DFT results

- tetragonal Ta4PtC4 (I4/m, no. 87): DFT-PBEsol volume per atom 12 Å3/atom
- amorphous La2O3, Cu interstitial defect: DFT-HSE06 (remark: this method missed its lab check; a learned potential made the glass; often inside a band) spread (1σ) across sites of the vertical defect level above E_v for charge +1 to +2 0.52 eV
- VFeNiRh (Pmmm): DFT-r2SCAN average interband dielectric loss factor ε″ over the 800–2500 nm band 36
- wurtzite zinc telluride: WC lowest zone-center optical phonon frequency (negative if imaginary) 39.29 cm^-1
- LiBaGaF6 (P312): DFT-r2SCAN r2SCAN E_g w/o SOC 7.28 eV
- monoclinic Ag5In2Cl12 (C2/m, no. 12): r2SCAN+rVV10 lattice vibrational free energy at 50 K 24 meV per atom, lattice vibrational free energy at 100 K 17 meV per atom, lattice vibrational free energy at 200 K -9 meV per atom, lattice vibrational free energy at 298 K -46 meV per atom, lattice vibrational free energy at 600 K -204 meV per atom, lattice vibrational free energy at 1000 K -472 meV per atom
- Ca2SnTe3 (Immm): r2SCAN+rVV10 hole effective mass along b 0.11 m_0, effective mass of holes in the c direction 1.6 m_0, a-axis hole effective mass 3.6 m_0
- monoclinic C10H12N2O2 (P2_1, no. 4): r2SCAN+rVV10 shifted to the HSE06 gap long-wavelength index of refraction 1.77, clamped-ion dielectric permittivity ε(∞) 3.13, index of refraction at 589 nm 1.83, zero-frequency electronic birefringence Δn(0) 0.275, birefringence Δn at 589 nm 0.310, reciprocal dispersive power 14
- Mg3Se2S (Cc), electrons: HSE06+SOC largest ratio of power factor to scattering time at 300 K 3.2 ×10¹⁰ W/(m K² s), largest ratio of power factor to scattering time at 600 K 13 ×10¹⁰ W/(m K² s), largest ratio of power factor to scattering time at 900 K 27 ×10¹⁰ W/(m K² s)
- cubic Nb6InSb (Pm-3, no. 200): DFT-r2SCAN reflectance at a wavelength of 450 nm 55 %, reflectance at a wavelength of 550 nm 53 %, reflectance at a wavelength of 633 nm 57 %, reflectance at a wavelength of 650 nm 57 %
- orthorhombic LaNi2Si (Cmcm, no. 63): DFT-r2SCAN average Bader volume per La atom 20.9 Å³, average Bader volume per Ni atom 16.2 Å³, average Bader volume per Si atom 15.6 Å³
- alpha-AgCuPO4: DFT-r2SCAN √⟨u_a²⟩ of Ag at 298 K 0.111 Å, rms displacement of Ag along the b axis at 298 K 0.137 Å, square root of the c-axis mean-square displacement (MSD) of Ag at 298 K 0.119 Å, √⟨u_a²⟩ of Cu at 298 K 0.112 Å, rms displacement of Cu along the b axis at 298 K 0.079 Å, square root of the c-axis mean-square displacement (MSD) of Cu at 298 K 0.107 Å
- tetragonal BaMgO2 (P4/nmm, no. 129): AM05 lowest zone-center optical phonon frequency (negative if imaginary) 77.76 cm^-1, orientationally averaged electronic relative permittivity ε_r,∞ 3.986, directionally averaged long-wavelength refractive index 1.997, extraordinary minus ordinary refractive index 0.068
- cubic PdBi3 (Im-3, no. 204): r2SCAN+rVV10 plasma energy ħω_p 3.61 eV, square root of the mean-square Fermi velocity 5.43 ×10⁵ m/s, product of electrical resistivity ρ and carrier mean free path λ 22.5 ×10⁻¹⁶ Ω m²
- trigonal AgAuV2S4 (P-3m1, no. 164): DFT-r2SCAN Pugh's ratio B/G 1.94, speed of longitudinal sound waves 4.56 km/s, shear wave velocity 2.52 km/s, Debye velocity 2.81 km/s, Θ_D 323 K, κ_ph,min 0.80 W m-1 K-1
- tetragonal Zr2Co5GaB2 (P4/mbm, no. 127): DFT-r2SCAN 4p orbital population per Ga atom (occupied states) 2.6, gallium 4p band centre (filled states only, Fermi level at zero) -3.57 eV, 2p orbital population per B atom (occupied states) 2.7, boron 2p band centre (filled states only, Fermi level at zero) -4.22 eV
- trigonal BaV2F6 (P-31m, no. 162): r2SCAN+U shifted to the HSE06 gap long-wavelength index of refraction 1.50, clamped-ion dielectric permittivity ε(∞) 2.25, index of refraction at 589 nm 1.51, zero-frequency electronic birefringence Δn(0) 0.005, birefringence Δn at 589 nm 0.006, reciprocal dispersive power 66
- LiInNb3Cl9 (P-1), (100) surface, ending in Li over In, from the bulk band edges: DFT-r2SCAN surface electron affinity 4.0 eV
- trigonal CoPt2In3 (P-3m1, no. 164): PET-OMat-S (machine-learned potential) volume per atom 18 Å3/atom
- Na9Sn4 (P63/mmc): DFT-r2SCAN PDOS(E_F) of tin 5s orbitals per eV per atom of Sn 0.023, PDOS(E_F) of tin 5p orbitals per eV per atom of Sn 0.79
- cubic NbMn (Pm-3m, no. 221): DFT-r2SCAN ΔH_f 0.0 eV per atom
- tetragonal tantalum(III) nitride (I4_1md, no. 109), +2.4% biaxial strain in the (001) plane: DFT-r2SCAN theoretical energy gap 0.8 eV [experimental value: unstrained TaN (ε, hexagonal B35): band gap = 0 eV (a metal, no gap)]
- anatase hafnium(IV) oxide (I4_1/amd, no. 141), conduction electrons: HSE06+SOC thermopower at 600 K for a doping level of 1e+18 cm⁻³ -543 μV/K, thermopower at 600 K for a doping level of 1e+19 cm⁻³ -347 μV/K, thermopower at 600 K for a doping level of 1e+20 cm⁻³ -163 μV/K, thermopower at 600 K for a doping level of 1e+21 cm⁻³ -45 μV/K
- tetragonal CFN (I4mm, no. 107), at 2 GPa: HSE06+BSE E_b (lowest direct exciton) 3.869 eV, energy of the lowest optically active exciton 5.002 eV, onset of the high-absorption region (α ≥ 10/μm) 4.831 eV, reflectivity at 589 nm 4.921 %, index of refraction at 589 nm 1.570